Computed values

r2SCAN gives CuTe on F-terminated diamond(111) an interfacial energy per unit area (γ_int) of -5.22 J m⁻².
MACE-MPA-0 (machine-learned potential) predicts that Au4 In3 Sb1 (Pmmm, #47) has a cell volume per atom of 23.8 Å^3/atom.
r2SCAN predicts that Li4 Se4 Th1 (C2/m, #12) has a cell volume per atom of 24.8 Å^3/atom.
HSE06 gives Ca1 Ga2 Se4 (Cccm, #66) a calculated bandgap energy of 2.68 eV.
r2SCAN+rVV10 predicts that MgWO4(010) covered by Ir(001) (remark: this method failed a lab check: a work of adhesion's change between two substrates) has a separation work of 0.86 J m⁻², a work of adhesion W_ad (at most 2γ_metal) of 0.86 J m⁻² and a Young's contact angle of 139 degrees.
r2SCAN gives a statistically disordered mixed crystal of Lu0.75Sc0.25Ag4 (I4/m, #87) a mixing energy per atom (ΔE_mix) of 0.9 meV/atom, a symmetric Margules parameter W of 0.023 eV per shared site, a density of 10.36 g/cm³ and a departure of the cell volume from Vegard's law (positive if larger) of 0.0 %.
r2SCAN gives Be1 S3 Se1 Zn3 (R3m, #160) an orientationally averaged effective hole mass (harmonic average) of 0.469 m0.
rVV10 gives Kr (Pm-3n, #223) (at 3 gigapascals) (remark: without LO-TO splitting) a highest phonon wavenumber at q = 0 (without LO–TO splitting) of 157 cm-1.
r2SCAN predicts that Mg2SeS (R-3m) has an incompressibility of 72 GPa.
r2SCAN with HSE06 band edges predicts that the N_O defect in calcite-type InBO3 has a number of singly occupied orbitals in the 0 charge state of 1 and a number of singly occupied orbitals in the -1 charge state of 0.00.
PBEsol gives the (1 0 0) surface of Cu1 Ir1 S2 (P2/m, #10) (11.8 Å thick) a surface electron affinity of 3.83 eV.
PBEsol+DMFT predicts that Co1 Pd5 Pt6 (Cmmm, #65) has a largest long-lived d-shell local moment in the paramagnetic state of 1.735 Bohr magnetons and a largest unscreened (instantaneous) d-shell local moment of 1.962 Bohr magnetons.